With r²SCAN+U, we obtain for InMnF₅ (C2/c, monoclinic) a magnetic moment of 0.00 μB per atom.
With r2SCAN, we obtain for Ni₃Ti₃GeSi₂ (P-62m, hexagonal) a CIELAB lightness L* of 76, a redness (a*) of -1, a b* value of 3 and a C* value in CIELAB color space of 3.
Calculations on KTP-type KGaPO₄F with r²SCAN shifted to the HSE06 gap yield a direct-transition absorption onset at α = 1 × 10⁴ cm⁻¹ of 7.51 eV, a theoretical excess of the optical onset over the energy gap of 1.05 eV, a direct-transition absorption onset at α = 10 × 10⁴ cm⁻¹ of 8.15 eV, a direct absorption coefficient at 589 nm of 0.00 per μm and an ideal PCE at 0.5 μm absorber thickness (direct transitions only) of 0.0 %.
With r²SCAN shifted to the HSE06 gap, we obtain for ReBa₂RbO₆ (P2₁/c, monoclinic) a long-wavelength refractive index of 2.07, an optical dielectric constant of 4.29, a refractive index at a wavelength of 589 nm of 2.16, a birefringence in the long-wavelength limit of 0.029, a birefringence (λ = 589 nm) of 0.033 and an Abbe no. of 16.